First-principles data

HSE06 gives ZrHf2Ru (P4mm) a DOS within ~0.2 eV of EF of 0.818 states/eV per atom, a mean Fermi speed of 4.049 10⁵ m/s, a G_Hill of 72.78 GPa, an aggregate Young's modulus Y (VRH) of 184.9 GPa, a C11 of 272.8 GPa and a C12 of 67.44 GPa.